LiNiScWO6 (R3) was studied in HSE, where its unit cell volume (hexagonal axes, 30 atoms) equals 317.7 Å³ and its volume per atom equals 10.59 Å³. ZrMn2 Laves phase was studied in GGA-PBEsol, where its unit-cell volume (Z = 4) equals 165.5 Å³ and its volume per atom equals 13.79 Å³. La3Rh2Ga2 (Pbcm) was studied in r²SCAN, where its volume of the conventional unit cell (28 atoms) equals 658.3 Å³. Within r²SCAN, Cs2BaHg2S4 (C2/m) is found to have a unit cell volume of 585.8 Å³ and a number of atoms in the cell of 18.